| compound | space group | theory | enthalpy of formation [eV atom⁻¹] |
|---|---|---|---|
| NSb2Sc4 | #139 | DFT (r2SCAN) | -1.3 |
| Cl3InSn | #148 | r²SCAN+rVV10 | -1.1 |
| Pd2HfIn | Fm-3m | DFT (r2SCAN) | -0.7 |
| Y3GaSe2 | Immm | DFT (r2SCAN) | -1.7 |
| perovskite MnO3Sn | #62 | r²SCAN+U | -2.0 |